Calculated properties

Rb2Te5 in C2/m
functional: PET-OMAD-S (machine-learned potential)
lowest optical phonon at the zone centre (negative if imaginary): 51.50 cm⁻¹

V6GaSb in Pm-3
functional: PET-OMat-S (machine-learned potential)
formation energy: -0.17 eV/atom

BaMoPO6 in P-31c
functional: DFT-r2SCAN
mean electron effective mass: 1.34 m_e

K4Au2IBr in P2/m
functional: r²SCAN+rVV10
energy above hull: 78 meV/atom
cohesive energy: 2.76 eV/atom
density: 4.21 g/cm³
formation energy with spin-orbit coupling: -0.937 eV/atom

AgPbF4 in I4/mcm
functional: DFT-r2SCAN
net magnetic moment: 0.00 μB/atom

In4Ga2P5As in Cm
functional: PBE0
calculated widest gap near the Fermi level: 1.940 eV
calculated gap between filled and empty levels: 1.940 eV

Cu3Zn2Ga in P2/c
functional: G₀W₀@r²SCAN
lifetime of electrons at 2 eV by G0W0: 22.6 fs
inelastic mean free path of electrons at 2 eV by G0W0: 20.3 nm
inelastic mean free path of electrons at 5 eV by G0W0: 4.7 nm
lifetime of holes at 2 eV by G0W0: 15.3 fs
inelastic mean free path of holes at 2 eV by G0W0: 8.7 nm

V2MoAu in P4/nmm
functional: DFT-r2SCAN
Neel temperature: 143 K
mean field temperature: 187 K
magnon bandwidth: 231 meV

Mn7ZnN2 in P4/mmm
functional: DFT-r2SCAN
site moments (Zn): -0.17 μB
site moments (N): -0.07 μB

V3W3Al2 in R32
functional: DFT-r2SCAN
field gradient Vzz (Al): 0.31 ×10²¹ V/m²
field gradient's asymmetry (Al): 0.00
quadrupole coupling size (Al): 1.09 MHz
highest NQR line (Al): 0.328 MHz

Rb2GeTeO6 in Imma
functional: DFT-r2SCAN
net magnetic moment: 0.00 μB/atom

Ti2O(PO4)2 in P-1, Cl replacing O (Cl_O), Wyckoff position 2i (0.13, 0.78, 0.98)
functional: r²SCAN with HSE06 band edges
remark: further charges may be stable
unpaired electrons (charge +1): 0.00
unpaired electrons (charge 0): 1

C18H16FNO in P21
functional: r²SCAN+rVV10
formation energy: -0.07 eV/atom

Co2PtS4 in Fd-3m
functional: DFT-r2SCAN
mean Bader basin volume (Co): 9.1 Å³
mean Bader basin volume (Pt): 20.8 Å³
mean Bader basin volume (S): 17.1 Å³

ScSiSe3 in R-3, interstitial H, in the growth that favours it most
functional: r²SCAN+rVV10 with HSE06 band edges
formation energy with Fermi level in mid gap: 1.38 eV

Hf3Pd2Pt in P21/m
functional: DFT-r2SCAN
plasma frequency: 2.60 eV
rms Fermi velocity: 2.77 ×10⁵ m/s
resistivity times mean free path: 22.4 ×10⁻¹⁶ Ω m²
lowest plasma frequency: 2.44 eV
highest plasma frequency: 2.68 eV
resistivity times mean free path along best axis: 21.1 ×10⁻¹⁶ Ω m²